Task: estimate the HSE06 hybrid DFT result for Y4In2O (space group P21/m).
Answer: phonon mean free path at 50% cumulative lattice thermal conductivity at 300 K (BTE, HSE06) 24.9 nm and 4-phonon scattering normalised by total scattering for heat-transporting modes at 300 K (phonon Boltzmann equation, HSE06 hybrid DFT) 6.7 %

Q: What does AM05 give for LaCoO3 (space group Imma) (on the lattice of LaAlO3)?
A: The net magnetization is 0.24 μ_B/atom.
As measured, LaCoO3 (phase not stated) has a saturation moment per atom of 0.14 μB (epitaxial film under tensile strain).

Q: What does HSE06 hybrid DFT give for Li2AgAsO4 (space group I-42m)?
A: The calculated band gap is 3.16 eV.

Task: estimate the r2SCAN+rVV10 result for H1 I1 Pu1 (space group No. 129).
Answer: net magnetization 2.00 μ_B/atom

Q: What does r2SCAN meta-GGA give for In2 Ir5 Sn5 (space group No. 107)?
A: The bulk modulus is 155 GPa.

Q: What does r2SCAN with HSE06 band edges give for an arsenic-on-gallium antisite defect (As(Ga)) in As1 Ga4 P3 (space group No. 215) (in the growth that favours it most)?
A: The energy of formation for net charge +2 with the electron chemical potential at the VBM is 0.34 eV, the energy of formation for net charge +1 with the electron chemical potential at the VBM is 0.92 eV, the energy of formation for net charge 0 with the electron chemical potential at the VBM is 1.92 eV, the energy of formation for net charge -1 with the electron chemical potential at the VBM is 3.83 eV and the energy of formation for net charge -2 with the electron chemical potential at the VBM is 5.80 eV.

Q: What does HSE06 hybrid DFT give for C15 YNi₂ (remark: without LO-TO splitting)?
A: The ω_max(Γ) is 258 cm-1.

Task: estimate the r2SCAN meta-GGA result for Ca1 Cu1 Sc1 Se3 (space group No. 11) (remark: doubtful).
Answer: electron effective mass 0.53 m_e

Task: estimate the r2SCAN meta-GGA result for B3 Cu2 Ir3 Ru1 (space group No. 38).
Answer: Fermi-level density of states g(EF) in the presence of SOC 0.45 per eV per atom and cohesive energy including spin-orbit coupling 5.93 eV atom⁻¹

Q: What does GGA-PBEsol give for Au1 Ni1 Pd1 Sn2 (space group No. 156)?
A: The density of electronic states g(E) within roughly 0.2 eV on either side of the Fermi level is 0.409 states/eV per atom.

Task: estimate the rev-vdW-DF2 result for W2CrTe4Se2 (space group P3m1) (spins alternating (0001) planes).
Answer: density of electronic states g(E) within roughly 0.4 eV on either side of the Fermi level 0.428 states/eV per atom and highest spin moment of any atom 2.353 Bohr magnetons

Q: What does r2SCAN+rVV10 give for SrPtSb (space group P-6m2)?
A: The F_vib(50 K) is 18 meV per atom, the F_vib(100 K) is 11 meV per atom, the F_vib(200 K) is -19 meV per atom, the F_vib(298 K) is -60 meV per atom, the F_vib(600 K) is -231 meV per atom and the F_vib(1000 K) is -517 meV per atom.

Task: estimate the r2SCAN+rVV10 result for ZnMnTeSe (space group R3m).
Answer: bulk modulus 53 GPa

Task: estimate the r2SCAN+rVV10 result for C14H28Li4O20 (space group P-1).
Answer: hole mass 3° off the a-axis 6.5 m_e and hole eff. mass (9° from c) 11 m_e

Task: estimate the r2SCAN+SOC result for p-type carriers in Ca1 O7 P2 Pd1 (space group No. 74) (remark: The undoped crystal's own electrons and holes change the coefficient by 10 μV/K or more up to 10¹⁸ per cm³ at 600 K and up to 10¹⁹ at 900 K, and the second set's often at heavier doping and lower temperature too. Those values hang on the gap, and on giving electrons and holes the same relaxation time. r2SCAN usually makes a gap too narrow. HSE06 gives these bands a gap of 2.38 eV).
Answer: S (600 K, doping 1e+18 cm⁻³) 648 uV/K, S (600 K, doping 1e+19 cm⁻³) 501 uV/K, S (600 K, doping 1e+20 cm⁻³) 302 uV/K and S (600 K, doping 1e+21 cm⁻³) 88 uV/K

Q: What does RPBE give for Eu1 K2 Se5 Si1 (space group No. 14)?
A: The Eu spin magnetic moment ms is 6.85 Bohr magnetons.

Task: estimate the r2SCAN+rVV10 result for K3Sc2USe6 (space group C2/m).
Answer: hull distance 13 meV per atom, E_coh per atom 4.58 eV atom⁻¹ and density 4.66 g/cm3

Task: estimate the HSE06 hybrid DFT result for Br on Se's site in BiSe2 (space group C2/m) (site 4i at 0.31 0 0.38).
Answer: (0/+) level relative to the valence band maximum 0.79 eV and donor ionization energy (0/+) 0.00 eV

Q: What does GGA-PBEsol give for Y2HfGa5 (space group I4mm)?
A: The frequency of the lowest Γ-point optical mode (negative values denote imaginary frequencies) is 63.72 cm-1, the phonon contribution to the basal-plane electrical resistivity at 300 K is 42.86 μΩ-cm, the c-axis ρe-ph at 300 K is 58.30 μΩ-cm, the e-ph coupling constant is 0.444 and the mean free path of electrons at 300 K is 4.481 nm.

Task: estimate the r2SCAN meta-GGA result for LaNbO4 (space group P2/c).
Answer: density 5.94 g/cm3, signed distance to the hull of all other phases (positive above) 7 meV per atom and E_coh per atom 7.04 eV atom⁻¹
Experiment gives LaNbO4 (monoclinic, C2/c) a density of 5.906 g/cm³ (powder, X-ray density, XRD unit cell).

Task: estimate the r2SCAN meta-GGA result for enargite-type Cu₃PS₄ (remark: signs depend on the cell's orientation).
Answer: r33^el 1.35 pm/V, r23^el -0.73 pm/V, r42^el -0.69 pm/V, r51^el -0.08 pm/V and r13^el -0.09 pm/V

Task: estimate the r2SCAN meta-GGA result for Al3 Ca3 Cu1 Sn2 (space group No. 189).
Answer: elastic constant C11 102 GPa, elastic constant C12 36.8 GPa, elastic constant C13 29.8 GPa, elastic constant C33 116 GPa and elastic constant C44 54.6 GPa

Task: estimate the r2SCAN+U result for Cr1 O6 Sc1 Sr3 (space group No. 167).
Answer: single-axis rms displacement u_rms (Sr, 0 K) 0.038 Å, single-axis rms displacement u_rms (Sc, 0 K) 0.039 Å, single-axis rms displacement u_rms (Cr, 0 K) 0.036 Å and single-axis rms displacement u_rms (O, 0 K) 0.056 Å

Q: What does HSE06+SOC give for free carriers (electrons) in As4 Cd1 Sn2 Zn1 (space group No. 82)?
A: The S (300 K, doping 1e+18 cm⁻³) is -108 uV/K and the S (300 K, doping 1e+19 cm⁻³) is -37 uV/K.